Simulation summary

At the r²SCAN level, monoclinic Ba2 Ca1 I6 (#14) shows a shear elastic modulus of 7 GPa and a Young modulus of 19 GPa. At the r²SCAN level, rhombohedral Au1 C2 Hf4 N1 (#166) shows a wavelength at the reflectance minimum of 600 nm and a reflectivity at the dip wavelength of 37 %. At the r²SCAN + SOC level, triclinic C26H32Cl2MnN4O2 (#2) shows a spin magnetization of 0.10 T. At the r²SCAN+SOC level, monoclinic Cu2 In1 (#15) (+2.4% equibiaxial strain in (010), other strain components zero) shows a near-Fermi-level density of states (DOS, window half-width ≈ 0.2 eV) of 0.278 states/eV per atom, an E_strained − E_unstrained of 12.49 meV/atom and an average of the two in-plane principal stresses (tension taken as positive) of 5.207 GPa. According to r²SCAN+rVV10, Cu(111) on ZnO(11−20) (wurtzite structure) (remark: this method failed a lab check: a work of adhesion's change between two substrates) has a separation work of 1.43 J m⁻², a work of adhesion (capped at twice the metal surface energy) of 1.43 J m⁻² and a θc of 103 deg. According to r²SCAN+rVV10, Sr3Ni2Cu2Sb4 (P-3m1) has a nearest-neighbour Ni–Sb distance of 2.46 Å, a nearest-neighbour Cu–Sb distance of 2.53 Å and a nearest-neighbour Sr–Sb distance of 3.34 Å. At the r²SCAN level, Sn5TeS4 (Cmc21) shows a bulk modulus K of 21 GPa. At the r²SCAN level, monoclinic Ce12 Cs1 O24 (#10) shows a mean surface energy of the equilibrium morphology of 0.37 J m⁻², a percentage area of the main crystallographic form in the equilibrium habit of 67 %, an equilibrium morphology flatness of 3.88, an elongation of the Wulff polyhedron of 1.04, a Wulff shape sphericity Ψ of 0.65 and a formation energy ΔEf for a 5 nm crystallite of -3.539 eV per atom. At the r²SCAN level, tetragonal In2 O1 Sc4 (#139) shows a magnetic moment per atom of 0.00 μB per atom. At the r²SCAN level, trigonal F6 Hg1 Tl1 Y1 (#149) shows a Tl 6s orbital occupancy per atom of 1.9, a thallium 6s band centre (filled states only, valence band top at zero) of -1.53 eV, a Tl 6p orbital occupancy per atom of 0.3, a thallium 6p band centre (filled states only, valence band top at zero) of -2.83 eV, an Y 4d orbital occupancy per atom of 1.0 and an yttrium 4d band centre (filled states only, valence band top at zero) of -3.29 eV. According to r²SCAN+rVV10 with HSE06 band edges, a substitutional vanadium impurity at the antimony site in rhombohedral Bi1 Sb1 Te3 (#160) (at the defect's most favorable μ limit) has a defect formation energy with EF halfway between the VBM and CBM of 0.30 eV. At the r²SCAN+rVV10 level, monoclinic C10H16BrN3 (#9) shows a Br 4p orbital occupancy per atom of 5.7 and a bromine 4p band centre (filled states only, valence band top at zero) of -0.50 eV. According to PBEsol, monoclinic CoC6N6H8O2 (#12) has a highest spin magnetic moment among all atomic sites of 2.543 μ_B. According to r²SCAN+rVV10, trigonal Ca1 Cl6 Cs1 Tl1 (#149) has an energy above the hull (EAH) of 45 meV/atom, a crystal binding energy relative to isolated atoms of 3.35 eV per atom, a density of 3.11 g/cm3 and a formation energy E_f calculated with spin–orbit coupling (SOC) of -1.874 eV per atom. At the HSE06 + SOC level, holes in orthorhombic inverse perovskite Ca3GeO (#62) shows a Seebeck coefficient S at T = 300 K and doping concentration 1e+18 cm⁻³ of 354 μV/K, a Seebeck coefficient S at T = 300 K and doping concentration 1e+19 cm⁻³ of 177 μV/K and a Seebeck coefficient S at T = 300 K and doping concentration 1e+20 cm⁻³ of 73 μV/K. At the r²SCAN+rVV10 level, LiGeTe2 (P-1) shows an energy above the hull (EAH) of 0.0 meV/atom, a crystal binding energy relative to isolated atoms of 3.16 eV per atom, a density of 4.91 g/cm3 and a formation energy E_f calculated with spin–orbit coupling (SOC) of -0.479 eV per atom. Experiment gives LiGeTe2 (triclinic) a density of 4.9 g/cm³ (X-ray density).